First-principles data

orthorhombic InGa2AlO6 [Pna2_1]; the study of doping limits (r2SCAN, against HSE06's band edges); n-type doping limit below the conduction-band bottom -0.47 eV